Task: estimate the DFT (r2SCAN) result for Fe3Al5 [P4/mmm].
Answer: modulus of rigidity 106 GPa and elastic modulus (E) 248 GPa

Task: estimate the hybrid DFT (HSE06) result for the Al–C complex (Al_Si–C_i) in 4H-SiC.
Answer: μ_spin(q = +3) 0 μB, μ_spin(q = +1) 0 μB, μ_spin(q = 0) 1 μB, μ_spin(q = -1) 0 μB and μ_spin(q = -2) 1 μB

Task: estimate the AM05 result for Ta3Ti5 [P4/mmm, no. 123] (remark: doubtful: it relaxed to a cell whose proportions differ from the given one's by over 8%).
Answer: atomic volume 16.8 Å^3/atom

Q: What does DFT (r2SCAN) give for Ag7Zn5Sn [Imm2, no. 44]?
A: The shortest Zn–Zn bond length is 2.59 Å, the minimum Ag–Zn interatomic distance is 2.65 Å, the shortest Ag–Ag bond length is 2.77 Å and the minimum Ag–Sn interatomic distance is 3.14 Å.

Q: What does hybrid DFT (HSE06) give for Zr3TiO8 [P-43m] (-1.2% biaxial strain in the (001) plane) (remark: doubtful)?
A: The average electron effective mass is 2.01 m_0.

Q: What does r²SCAN+rVV10 give for Ta2CSe2 [P-3m1, no. 164]?
A: The ρλ along the worst axis is 554 ×10⁻¹⁶ Ω m².

Q: What does r²SCAN with HSE06 band edges give for N on O's site in AlGeO3 [P-31m]?
A: The zero-phonon energy for electron capture at a centre of charge 0 is 2.59 eV, the reorganization energy for electron capture by the q = 0 defect is 1.04 eV, the average phonon energy for electron capture in charge state 0 is 69 meV, the Huang–Rhys factor (lower bound) for electron capture in the 0 charge state is 15.1, the classical electron capture barrier for charge state 0 is 0.57 eV and the free-to-bound emission peak (radiative electron capture, initial q = 0) is 1.55 eV.

Task: estimate the r²SCAN with HSE06 band edges result for a Zr-on-Y substitution in YSc3O6 [P21/m, no. 11] (at the defect's most favorable μ limit) (remark: further charges may be stable).
Answer: formation energy with the Fermi level at midgap -1.20 eV

Q: What does DFT (r2SCAN) give for the (31-2) surface of Ti2V3C4 [C2/m] (ending in Ti2V3C4 over Ti2V3C4)?
A: The γ_surf is 1.81 J/m².

Task: estimate the DFT (r2SCAN) result for CoGeTe [Pbca, no. 61].
Answer: hole effective mass along [010] 0.48 m_0, hole mass along the a-axis 0.74 m_0 and hole effective mass along the c axis 1.1 m_0

Q: What does DFT (r2SCAN) give for ScZrCS [P63mc]?
A: The minimum Zr–C interatomic distance is 2.32 Å, the minimum Sc–C interatomic distance is 2.34 Å and the minimum Sc–S interatomic distance is 2.67 Å.

Q: What does DFT (r2SCAN) give for the (001) surface of RbAuSn3 [I4mm, no. 107]?
A: The γ_surf is 0.42 J/m².

Task: estimate the DFT (r2SCAN) result for LaGa2Sb [P4/mmm, no. 123].
Answer: total DOS at the Fermi energy calculated with SOC 0.34 per eV per atom

Task: estimate the DFT (r2SCAN) result for ordered Ga0.2Al0.8N [I-4, no. 82].
Answer: highest Γ-point phonon frequency of the simulation cell 736.2 1/cm

Task: estimate the r²SCAN with HSE06 band edges result for interstitial Si in K3ErSi3O8(OH)2 [Pnma] (remark: further charges may be stable).
Answer: PL band width W(300 K) for hole capture by the +1 state 0.77 eV

Q: What does DFT (r2SCAN) give for ZnBeS2 [Pna21, no. 33]?
A: The electron density-of-states effective mass is 1.6 m_0, the effective density of states in the conduction band at 300 K is 5.3e+19 per cm³, the gap to the next-higher conduction band is 0.00 eV, the mh is 1.1 m_0, the mdh* is 1.6 m_0 and the effective density of states at the valence band edge at 300 K is 4.9e+19 per cm³.

Task: estimate the DFT (r2SCAN) result for MoCoRh2 [Cmcm, no. 63].
Answer: atomic volume 13.4 Å^3/atom

Q: What does DFT (r2SCAN) give for Fe2IrPd [Pmmm, no. 47]?
A: The total DOS at the Fermi energy calculated with SOC is 0.57 per eV per atom.

Task: estimate the DFT (r2SCAN) result for Ga2Se2S [Cc].
Answer: modulus of rigidity 25.1 GPa, elastic modulus (E) 61.2 GPa, Poisson's coefficient ν 0.22, ρ_calc 4.56 g/cc, hydrostatic bulk modulus 35.1 GPa and universal anisotropy 0.42

Q: What does r²SCAN+rVV10 give for the (110) surface of TlBi7O8Cl8 [P4mm]?
A: The γ_surf is 1.01 J/m².

Q: What does HSE06 with r²SCAN's spin-orbit shift give for 1L-AlOCl/1L-phosphorene?
A: The calculated Eg(bottom layer) is 1.55 eV and the calculated Eg(top layer) is 7.51 eV.

Task: estimate the DFT (r2SCAN) result for LaY3Al8 [R3m, no. 160].
Answer: aluminum 3p occupation number per atom 2.2 and EF-referenced center of mass of the occupied Al 3p partial DOS -3.02 eV

Q: What does hybrid DFT (HSE06) give for AsP2BrO8 [C2/m]?
A: The calculated direct band gap is 3.02 eV and the bandgap calculated with spin–orbit coupling (SOC) is 2.97 eV.

Q: What does r²SCAN with HSE06 band edges give for Li on Mg's site in Mg2TiO4 [P4122] (site 4c at 0.25 0.25 0.38, in the growth that favours it most)?
A: The defect formation energy at the valence band maximum (q = 0) is 2.01 eV and the defect formation energy at the valence band maximum (q = -1) is 3.08 eV.

Task: estimate the r²SCAN+rVV10 result for C6H4MoN6O8Zn2 [I-42m].
Answer: effective mass of electrons in the (001) plane 22 m_0 and electron effective mass along c 24 m_0

Task: estimate the DFT (r2SCAN) result for SrAg3F6 [Cmmm].
Answer: electron density-of-states effective mass 21 m_0, effective density of states in the conduction band at 300 K 2.3e+21 per cm³, spacing of the two lowest conduction bands in the spin channel of the CBM 1.55 eV, mh 7.9 m_0, mdh* 8.1 m_0 and effective density of states at the valence band edge at 300 K 5.8e+20 per cm³

Q: What does DFT (LDA) give for V substituting for Mo (next to 1 S, 2 Se and 3 Te) in Mo3S2SeTe3 [Cm] (1 in 15) (remark: doubtful: it includes the strain energy of another functional's geometry)?
A: The substitution energy E_sub is -0.26 eV.

Task: estimate the PBEsol+DMFT result for TaCr [Pm-3m].
Answer: largest persistent d-electron local moment in the paramagnet 0.280 μB, largest instantaneous d-shell moment m_inst 1.919 μB and m*/m_band 1.255

Q: What does DFT (r2SCAN) give for Al2B5 [P63/mmc]?
A: The ρ_calc is 2.85 g/cc, the E_compound − E_competing phases is 214 meV atom⁻¹, the cohesive energy Ec is 5.30 eV atom⁻¹ and the DOS at EF is 0.16 per eV per atom.

Task: estimate the DFT (r2SCAN) result for YFeCo [Imma, no. 74].
Answer: atomic volume 16.1 Å^3/atom

Task: estimate the r²SCAN+rVV10 result for Gd2TeI2 [R-3m, no. 166].
Answer: EF-referenced center of mass of the occupied Te 5p partial DOS -4.55 eV, iodine 5p occupation number per atom 5.2 and EF-referenced center of mass of the occupied I 5p partial DOS -4.45 eV

Q: What does r²SCAN, Reuss's bound at 300 K give for ThScAu2InSn [P-4m2, no. 115]?
A: The r2SCAN-calculated K_Reuss at 300 K is 91.7 GPa.